{"compound": "LiGa(111) [Fd-3m]/TiSi2(010) [Fddd] interface", "method": "r2SCAN+rVV10", "ideal work of separation [J/m2]": 1.37, "shortest distance across the interface [Å]": 2.50, "contact potential difference [eV]": -1.47}
{"compound": "PtSe2(0001) [P-3m1]/Sc2O3(110) [Ia-3] interface", "method": "r2SCAN+rVV10", "remark": "this method failed a lab check: work of separation", "ideal work of separation [J/m2]": 0.46}
{"compound": "HfS3(001) [P21/m]/NaYS2(0001) [R-3m] interface", "method": "r2SCAN+rVV10", "ideal work of separation [J/m2]": 0.31, "shortest distance across the interface [Å]": 2.88, "interface dipole barrier [eV]": 1.32}
{"compound": "MoB(001) [I41/amd]/CaO(100) [Fm-3m] interface, coincidence cell 2", "method": "r2SCAN+rVV10", "remark": "this method failed a lab check: work of separation", "ideal work of separation [J/m2]": 0.758}
{"compound": "Au(110) [Fm-3m]/P2O5(100) [Pnma] interface", "method": "r2SCAN+rVV10", "remark": "this method failed a lab check: work of separation", "ideal work of separation [J/m2]": 0.250}
{"compound": "ScAlN2(100) [Pmc21] [wurtzite (11-20)]/Na3As(10-10) [P63/mmc] interface", "method": "r2SCAN+rVV10", "ideal work of separation [J/m2]": 0.838, "shortest distance across the interface [Å]": 2.26, "interface dipole barrier [eV]": 1.54}
{"compound": "Cu2ZnGeSe4(001) [I-42m]/LaSF(001) [P4/nmm] interface", "method": "r2SCAN+rVV10", "ideal work of separation [J/m2]": 0.870, "shortest distance across the interface [Å]": 2.42, "interface dipole barrier [eV]": 0.0320}
{"compound": "WS2(0001) [P63/mmc]/MgPdF6(0001) [R-3] interface, coincidence cell 2", "method": "r2SCAN+rVV10", "ideal work of separation [J/m2]": 0.441, "shortest distance across the interface [Å]": 2.84, "interface dipole barrier [eV]": -2.93}
{"compound": "LaP(100) [Fm-3m]/NdN(100) [Fm-3m] interface", "method": "r2SCAN+rVV10", "ideal work of separation [J/m2]": 0.97, "shortest distance across the interface [Å]": 1.77, "interface dipole barrier [eV]": 0.40}
{"compound": "Ge2As2Te5(0001) [P-3m1]/SrCuAs(0001) [P63/mmc] interface", "method": "r2SCAN+rVV10", "ideal work of separation [J/m2]": 0.977, "shortest distance across the interface [Å]": 3.34}
{"compound": "P21/m Ir4Si5(001) on I4/mcm CsN3(112)", "method": "r2SCAN+rVV10", "remark": "this method failed a lab check: work of separation", "ideal work of separation [J/m2]": 0.956}
{"compound": "ZrSiO4(100) [I41/amd]/HfSiO4(100) [I41/amd] interface", "method": "r2SCAN+rVV10", "ideal work of separation [J/m2]": 2.65, "shortest distance across the interface [Å]": 2.11, "interface dipole barrier [eV]": -0.235}
{"compound": "V3B4(001) [Immm]/HoTl(110) [Pm-3m] interface", "method": "r2SCAN+rVV10", "ideal work of separation [J/m2]": 3.30, "shortest distance across the interface [Å]": 2.76, "contact potential difference [eV]": 0.32}
{"compound": "HgCdTe2(001) [P-4m2] [zincblende (100)]/SrSi6N8(100) [Imm2] interface", "method": "r2SCAN+rVV10", "ideal work of separation [J/m2]": 0.643, "shortest distance across the interface [Å]": 2.05, "interface dipole barrier [eV]": -0.987}
{"compound": "Fe3Al(111) [Fm-3m]/SrF2(111) [Fm-3m] interface", "method": "r2SCAN+rVV10", "remark": "this method failed a lab check: work of separation", "ideal work of separation [J/m2]": 1.26}
{"compound": "Pnma NiGe(101) on F-43m SiC(110)", "method": "r2SCAN+rVV10", "remark": "this method failed a lab check: work of separation", "ideal work of separation [J/m2]": 2.71}